First-principles data

orthorhombic InGa₂N₃ in Pmn2₁, Cd_In center, 1-in-4 replacement / SevenNet-0 (machine-learned potential) / ΔE_sub 1.68 eV
tetragonal GeS₂ in I4̄2d, Pd_Ge center, 1-in-10 replacement / GGA-PBEsol / ΔE_sub 2.50 eV